First-principles data

We ran r²SCAN on Ta3Ru4Cu (Im-3m) and found that its conventional cell volume (16 atoms) is 238.7 Å³. When tantalum diboride (TaB₂) (I4₁/amd) is calculated with GGA-PBEsol, the conventional cell volume (Z = 4) is 108.2 Å³. We ran PBE+D3(BJ) on cadmium tin oxide (CdSnO₂) (P4mm) and found that its conventional cell volume is 66.78 Å³ and its number of atoms in the cell is 4. We ran GGA-PBEsol on the Ca-Zn compound CaZn (Pm-3m) and found that its conventional cell volume (2 atoms) is 47.09 Å³. We ran r2SCAN+rVV10 on Na2AuP (Cmcm) and found that its conventional cell volume (16 atoms) is 334.6 Å³. We ran HISS+SOC on Ba2ZnWO6 (Fm-3m) and found that its conventional cell volume (Z = 4) is 528.6 Å³ and its volume per atom is 13.22 Å³. When the Ir-Co-Ni compound Ir₁₀CoNi (I4/mmm) is calculated with GGA-PBEsol, the conventional cell volume is 323.6 Å³, the number of formula units Z is 2 and the volume per atom is 13.48 Å³. We ran DFT-LDA on cesium zinc iodide (CsZnI₃) (C2/m) and found that its conventional cell volume is 770.0 Å³ and its number of atoms in the cell is 20. We ran LAK on Ba1 Cu2 Ge1 S4 (P3₁21) and found that its conventional cell volume is 543.6 Å³ and its number of formula units Z is 3. When O7 S2 Ti1 (P-3) is calculated with r²SCAN, the conventional cell volume (Z = 2) is 266.0 Å³. When C1 N2 Ta4 (I4/mmm) is calculated with r²SCAN, the conventional cell volume is 168.1 Å³ and the number of formula units Z is 2. We ran WC on the Sr-Pt-Zn-Ga compound Sr₂PtZn₃Ga₄ (P-4m2) and found that its conventional cell volume (10 atoms) is 195.6 Å³ and its volume per atom is 19.56 Å³.